r2SCAN+D3(BJ) gives RbNaBr2 (P4/mmm) (remark: doubtful: it includes the strain energy of another functional's geometry) an energy of mixing from NaBr and RbBr in the Fm-3m structure of 97.69 meV/atom.